First-principles data

At the DFT-r2SCAN level, BaLa2Zn6 in P6/mmm shows a heat of formation of -0.28 eV per atom.

According to DFT-r2SCAN, CuIr<sub>2</sub>Rh<sub>2</sub> in P-3m1 has a heat of formation of 0.06 eV per atom.

According to MACE-MPA-0 (machine-learned potential), MoCuNi2 in I-4m2 has a heat of formation of 0.09 eV per atom.

According to DFT-HSE06, AlAs<sub>3</sub>B<sub>2</sub>InP in Cm has a heat of formation of -0.01 eV per atom.

According to r2SCAN+rVV10, C<sub>8</sub>H<sub>14</sub>CdCl<sub>2</sub>N<sub>6</sub>O<sub>2</sub> in P-1 has a heat of formation of -0.39 eV per atom.

Measurements on I5Nb (phase not stated) find a formation enthalpy of -270.47 kJ/mol (298 K). At the revTPSS level, I<sub>5</sub>Nb in P-1 shows a heat of formation of -0.43 eV per atom.

At the BLYP level, Cs2AgBiBr6 in Fm-3m shows a heat of formation of -1.18 eV per atom.

At the mBEEF level, AgSi<sub>3</sub>Sr in I4mm shows a heat of formation of -0.13 eV per atom.

At the DFT (LDA) level, ZrNb2MoS8 in P3m1 (remark: doubtful: it includes the strain energy of another functional's geometry) shows a heat of formation of -1.39 eV per atom.

According to DFT-HSE06, Cs2Li3Br5 in C2/m has a heat of formation of -1.82 eV per atom.

At the optB88-vdW level, CaSnSiO5 in C2/c shows a heat of formation of -2.73 eV per atom.

At the SCAN level, half-Heusler HfPtSn shows a heat of formation of -1.24 eV per atom.